Calculated properties

When tetragonal Sr2ScMg3Sn4 in P-4m2, No. 115 is calculated with DFT-r2SCAN, the mean interband ε″ (800–2500 nm) is 7.3. We ran r2SCAN shifted to the HSE06 gap on MgCuP in P63mc and found that its theoretical offset of the absorption onset above the band gap is 0.37 eV, its direct-transition absorption onset at α = 10 × 10⁴ cm⁻¹ is 2.41 eV, its absorption coefficient at 589 nm from direct transitions is 4.8 per μm and its limiting efficiency of a 0.5-micrometre-thick solar cell based on the direct absorption spectrum is 21.8 %. We ran DFT-r2SCAN on BaAs in P-62m (elements: metals) (remark: another defect is cheaper) and found that its lowest antisite pair formation energy is 5.93 eV. We ran DFT-HSE06 on hexagonal W2Be2C3 in P63/mmc, No. 194 and found that its theoretical band-gap energy is 0.00 eV. We ran PET-MAD-S 1.6 (machine-learned potential) on trigonal CsKZrF6 in P312, No. 149 (ε_biax = -4.5% in the (10-10) plane, all other strains zero) and found that its strain energy is 11.64 meV per atom and its average of the two in-plane principal stresses (tension taken as positive) is -1.905 GPa. We ran DFT-r2SCAN on trigonal LaMgRh2Si2 in P-3m1, No. 164 and found that its formation enthalpy is -0.92 eV per atom. We ran DFT-r2SCAN on a (100)-oriented monoclinic Sr7Os4O19 surface in C2/m, No. 12 (outermost layer 2 O, subsurface Sr) and found that its scalar surface stress ½ Tr f (positive if tensile) is 0.1 N/m. When holes in Ag2HgSiTeS3 in Cm is calculated with HSE06+SOC, the absolute Seebeck coefficient S(T = 300 K) at doping level N = 1e+18 cm⁻³ is 551 uV/K, the absolute Seebeck coefficient S(T = 300 K) at doping level N = 1e+19 cm⁻³ is 355 uV/K, the absolute Seebeck coefficient S(T = 300 K) at doping level N = 1e+20 cm⁻³ is 172 uV/K and the absolute Seebeck coefficient S(T = 300 K) at doping level N = 1e+21 cm⁻³ is 50 uV/K. When a TiSi2 (010) (Cmcm)/tetragonal ZnP2 (001) stack is calculated with r2SCAN+rVV10, the shortest distance across the interface is 2.56 Å and the interfacial dipole is -0.47 eV. When the Tl vacancy in orthorhombic TlLaGeSe4 in Pbca, No. 61 is calculated with DD-RSH-CAM (remark: further charges may be stable), the (0/−) thermodynamic transition level above the valence band edge is 0.06 eV and the (0/−) thermodynamic transition level below the conduction band edge is 2.16 eV. We ran DFT-r2SCAN on orthorhombic Y2NiAg in Amm2, No. 38 and found that its bare plasma frequency ω_pl is 3.97 eV, its Fermi velocity v_F (rms) is 4.86 ×10⁵ m/s, its product of electrical resistivity ρ and carrier mean free path λ is 15.9 ×10⁻¹⁶ Ω m², its ħω_p,min is 3.15 eV, its maximum Drude plasma frequency is 4.54 eV and its ρλ product along the best axis is 12.4 ×10⁻¹⁶ Ω m². When tetragonal CaYPd4Si2P2 in P4mm, No. 99 (+2% uniaxial strain parallel to [110]) is calculated with SG4, the mean density of states in a window of roughly ±0.2 eV centred on E_F is 0.404 states/eV per atom, the strain energy is 1.956 meV per atom and the σ_uniaxial (tensile > 0) is 1.971 GPa.